First-principles data

Compound & Symmetry & Functional & Result \\
\hline
SrMg4S5 & C2/m & r2SCAN meta-GGA & V/N 19.6 Å³ per atom \\
LiScO2 & I-42d & r2SCAN meta-GGA & frequency of the lowest Γ-point optical mode (negative values denote imaginary frequencies) 210.9 1/cm; relative permittivity ε_r (electronic contribution, averaged over directions) 3.348; polarization-averaged long-wavelength refractive index 1.830; n_e − n_o 0.084 \\